At the DFT (LDA) level, TiGa [P4/mmm] (remark: doubtful) shows a D(E) averaged from about 0.2 eV below to about 0.2 eV above EF of 0.875 states/eV per atom.
According to DFT (r2SCAN), Pa2O4F [R-3m] has an electronic density of states N(EF) with SO coupling of 0.67 per eV per atom.
According to DFT (r2SCAN), TiWRu₃Co₃ intermetallic [P4̄m2, tetragonal] has a volume per atom of 12.7 Å³ per atom.
According to DFT (r2SCAN), Y₂AuS (yttrium gold sulfide) [Cmcm, orthorhombic] has an elastic stiffness C44 of 46.2 GPa, an elastic stiffness C55 of 65.6 GPa and an elastic stiffness C66 of 22.3 GPa.
At the r²SCAN+rVV10 level, Cs2CrSe2S [C2/c] shows a closest Cr–S contact distance of 2.18 Å, a closest Cr–Se contact distance of 2.38 Å and a closest Cs–S contact distance of 3.46 Å.
According to DFT (PBEsol), RhIn₂ intermetallic [Cmc2₁, orthorhombic] (uniaxial strain ∥ [001]: +3%) has a lowest q = 0 optical phonon frequency ν_opt (minus sign if imaginary) of 28.52 1/cm.
According to DFT (r2SCAN), MgNiSn₄ intermetallic [I4/mcm, tetragonal] has a real part of the relative permittivity at 633 nm of -7.4 and an ε2 at 633 nm of 37.
According to MACE-MPA-0 (machine-learned potential), FeAl₃ intermetallic [P4₂/mnm, tetragonal] (lattice fixed to that of FeIn₃) (remark: without LO-TO splitting) has a highest optical phonon frequency at Γ of 263 1/cm.